First-principles data

Q: What does DFT (r2SCAN) give for cubic BaFe<sub>4</sub>P<sub>12</sub> (Im-3)?
A: The ΔE<sub>hull</sub> is 83 meV atom⁻¹, the cohesive energy E<sub>c</sub> is 4.04 eV atom⁻¹ and the mass per unit volume is 4.97 g/cc.

Task: estimate the DFT (r2SCAN) result for monoclinic CsYMo<sub>2</sub>O<sub>8</sub> (P2/c).
Answer: ΔE<sub>hull</sub> 0.0 meV atom⁻¹, cohesive energy E<sub>c</sub> 5.88 eV atom⁻¹ and mass per unit volume 4.63 g/cc

Q: What does DFT (r2SCAN) give for cubic Ba<sub>2</sub>CeRuO<sub>6</sub> (Fm-3m)?
A: The ΔE<sub>hull</sub> is 0.0 meV atom⁻¹, the cohesive energy E<sub>c</sub> is 5.89 eV atom⁻¹ and the mass per unit volume is 6.78 g/cc.

Q: What does r2SCAN+rVV10 give for monoclinic BaPbHgO<sub>2</sub>I<sub>2</sub> (Cm)?
A: The ΔE<sub>hull</sub> is 1 meV atom⁻¹, the cohesive energy E<sub>c</sub> is 3.58 eV atom⁻¹, the mass per unit volume is 7.24 g/cc and the spin-orbit-corrected formation energy per atom is -1.435 eV atom⁻¹.

Task: estimate the DFT (r2SCAN) result for monoclinic DyP<sub>5</sub> (P2<sub>1</sub>/m) (remark: 4f levels left out).
Answer: ΔE<sub>hull</sub> 0.0 meV atom⁻¹ and mass per unit volume 4.32 g/cc

Task: estimate the r2SCAN+U result for monoclinic Na<sub>2</sub>ScMoO<sub>4</sub> (P2/m).
Answer: ΔE<sub>hull</sub> 0.0 meV atom⁻¹ and mass per unit volume 4.47 g/cc

Task: estimate the r2SCAN+rVV10 result for rhombohedral Cs<sub>3</sub>K<sub>3</sub>HgCl<sub>8</sub> (R-3m).
Answer: ΔE<sub>hull</sub> 50 meV atom⁻¹, cohesive energy E<sub>c</sub> 3.08 eV atom⁻¹, mass per unit volume 3.06 g/cc and spin-orbit-corrected formation energy per atom -1.989 eV atom⁻¹

As measured, Ba2ZnSi2O7 (C2/c) has a density of 4.75 g/cm³ (Eu-doped).
Task: estimate the DFT (r2SCAN) result for Ba2ZnSi2O7 (C2/c).
Answer: ΔE<sub>hull</sub> 0.0 meV atom⁻¹, cohesive energy E<sub>c</sub> 5.90 eV atom⁻¹ and mass per unit volume 4.72 g/cc